Simulation summary

Crystal, Space group, Theory, Unit-cell volume (10 atoms) [Å³]
CeRu2Ge2, I4/mmm, r²SCAN+rVV10, 180.3